r2SCAN meta-GGA run on Y3Cu4As4O2 [I4/mmm] finished: ΔH_f = -1.4 eV/atom
a dielectric-dependent hybrid + SOC run on β-Al0.25Ga1.75O3/β-Ga2O3 on β-Ga2O3(−201) finished: barrier height for electrons going from β-Al0.25Ga1.75O3 to β-Ga2O3 = -0.151 eV, theoretical bandgap of β-Al0.25Ga1.75O3 = 5.25 eV, theoretical bandgap of β-Ga2O3 = 5.05 eV